Simulation summary

formula; space group; case; method; remark; result
8H-carborundum; -; V(Si), 2b site (1/3, 2/3, 0.12); r²SCAN with HSE06 band edges; -; "unpaired electron count at charge +2 0.00; unpaired electron count at charge +1 1; unpaired electron count at charge -1 3; unpaired electron count at charge -2 2"
CdZn4Se5; R3m, #160; N(Se), position 3a, x/a = 0, y/b = 0, z/c = 0.64; r²SCAN with HSE06 band edges; further charges may be stable; "unpaired electron count at charge 0 1; unpaired electron count at charge -1 0.00"
Sr2Bi2O7; Imma, #74; N(O), crystallographic site 4e, x/a = 0, y/b = 0.25, z/c = 0.85; r²SCAN with HSE06 band edges; further charges may be stable; unpaired electron count at charge +2 1
Al5As3S3; Pmm2; S vacancy, site 2h at 0.5 0.34 0.27; r²SCAN with HSE06 band edges; -; "unpaired electron count at charge +2 0.00; unpaired electron count at charge 0 0.00; unpaired electron count at charge -1 1; unpaired electron count at charge -2 0.00"
Li8TaNb7O24; R3, #146; V(Nb), site 9b, x/a = 0.17, y/b = 0.83, z/c = 0.11; r²SCAN with HSE06 band edges; further charges may be stable; "unpaired electron count at charge +2 1; unpaired electron count at charge 0 1; unpaired electron count at charge -5 0.00"
Zn2Sn2As3N; C2, #5; Ni(Sn); r²SCAN with HSE06 band edges; -; unpaired electron count at charge 0 2
Cd2Sn2AsP3; C2, #5; V(As); r²SCAN+rVV10 with HSE06 band edges; further charges may be stable; "unpaired electron count at charge 0 1; unpaired electron count at charge -1 0.00"
pyrochlore La2Hf2O7; Fd-3m; Nb on Hf's site; r²SCAN with HSE06 band edges; further charges may be stable; "unpaired electron count at charge +1 0.00; unpaired electron count at charge 0 1; unpaired electron count at charge -2 1"
SrAs2O6; P-31m; Si on As's site; r²SCAN with HSE06 band edges; -; "unpaired electron count at charge +1 2; unpaired electron count at charge 0 1; unpaired electron count at charge -1 0.00"
lithium orthogermanate (Li4GeO4); Cmcm, #63; Fe(Li), Wyckoff position 8g (0.15, 0.27, 0.25); r²SCAN with HSE06 band edges; -; "unpaired electron count at charge +2 5; unpaired electron count at charge +1 4; unpaired electron count at charge 0 3; unpaired electron count at charge -2 3"
divanadium pentoxide (V2O5); Cmcm, #63; Li(i); r²SCAN+rVV10 with HSE06 band edges; -; "unpaired electron count at charge +1 0.00; unpaired electron count at charge 0 1"
Ba2AlSbSe5; Cmc21, #36; V(Al); r²SCAN+rVV10 with HSE06 band edges; further charges may be stable; "unpaired electron count at charge +1 0.00; unpaired electron count at charge -2 1; unpaired electron count at charge -3 0.00"